AgCu2AsS4 [Pmn2_1] by r²SCAN (remark: doubtful) → hole effective mass (harmonic mean over directions) 0.317 m_e
Mg2CdAs2O8 [P-1] by AM05 (remark: doubtful) → hole effective mass (harmonic mean over directions) 3.485 m_e
Cd5SSe4 [I-4] by r²SCAN+D3(BJ)-ATM → hole effective mass (harmonic mean over directions) 0.255 m_e
Ca2ZnO3 [Immm] by DFT-LDA (remark: doubtful) → hole effective mass (harmonic mean over directions) 1.098 m_e
FeGe2 [P4_2/mnm] by r²SCAN (remark: doubtful: the gap is so narrow that the bands may be inverted) → hole effective mass (harmonic mean over directions) 0.220 m_e
Cs2TiF2I4 [C2/m] by DFT-LDA → hole effective mass (harmonic mean over directions) 0.777 m_e
ZnO [P3m1], +1.2% (0001) biaxial strain by TASK → hole effective mass (harmonic mean over directions) 0.777 m_e; vs experiment: unstrained ZnO (P63mc): hole mass = 0.59 m_e (overall value)
K2ZrWO6 [Fm-3m] by DFT-LDA (remark: doubtful) → hole effective mass (harmonic mean over directions) 1.484 m_e
Zn2HfO4 [Fd-3m] by r²SCAN+rVV10 (remark: doubtful) → hole effective mass (harmonic mean over directions) 1.670 m_e
Be2Si2P3As [C2] by DFT-LDA → hole effective mass (harmonic mean over directions) 0.281 m_e
MgCdAs4 [F222], 1/1 superlattice by r²SCAN → hole effective mass (harmonic mean over directions) 0.261 m_e, highest Gamma-point phonon wavenumber of the calculated cell 270.8 cm⁻¹
BaMg2O3 [Immm] by r²SCAN → hole effective mass (harmonic mean over directions) 0.944 m_e
CdMnS2 [Pmm2] by AK13 (remark: not the ground state) → hole effective mass (harmonic mean over directions) 0.682 m_e, highest spin magnetic moment among all atomic sites 4.543 Bohr magnetons
PbZrO3 [Amm2], +0.75% uniaxial strain along [001] by GGA-PBEsol → hole effective mass (harmonic mean over directions) 0.579 m_e, ΔE vs. the undeformed cell 0.341 meV/atom, axial stress under uniaxial loading (tensile positive) 1.004 GPa
C2N2O6S2 [C2/c], at 3 GPa by r²SCAN+D3(BJ) (remark: doubtful) → hole effective mass (harmonic mean over directions) 6.083 m_e
BaSr2BPO3 [P63mc] by r²SCAN+D3(BJ) (remark: doubtful) → hole effective mass (harmonic mean over directions) 1.073 m_e
CaZnGeSe4 [I-4] by r²SCAN → hole effective mass (harmonic mean over directions) 0.869 m_e
SnZn4Se5 [I-4] by r²SCAN+SOC → hole effective mass (harmonic mean over directions) 0.967 m_e
K2Ca2IBr5 [P1] by r²SCAN+rVV10 (remark: doubtful) → hole effective mass (harmonic mean over directions) 2.871 m_e
CuAu-ordered CuGaS2 by r²SCAN → hole effective mass (harmonic mean over directions) 0.431 m_e; vs experiment: CuGaS2 (chalcopyrite, I-42d): hole mass = 0.69 m_e
Sr3SeTe2 [P-3m1] by DFT-LDA → hole effective mass (harmonic mean over directions) 0.353 m_e, VRH shear modulus G 25.74 GPa, Hill-averaged Young's modulus 64.27 GPa, second-order elastic constant C11 74.60 GPa, second-order elastic constant C12 21.93 GPa
ramsdellite TiO2 [Pnma] by vdW-DF-cx → hole effective mass (harmonic mean over directions) 1.696 m_e; vs experiment: TiO2 (anatase, I41/amd): hole mass = 0.8 m_e (298 K)
Cr4Se5S3 [Cm] by r²SCAN+rVV10 → hole effective mass (harmonic mean over directions) 1.930 m_e, VRH shear modulus G 24.57 GPa, Hill-averaged Young's modulus 62.94 GPa, highest Gamma-point phonon wavenumber of the calculated cell 475.0 cm⁻¹, excess enthalpy over a mechanical mixture of P63/mmc CrS2 and P63/mmc CrSe2 0.988 meV/atom, Voigt-Reuss-Hill Poisson ratio ν_VRH 0.281
C10H20MgO12 [P-1], at 1.5 GPa by HLE17 → hole effective mass (harmonic mean over directions) 5.118 m_e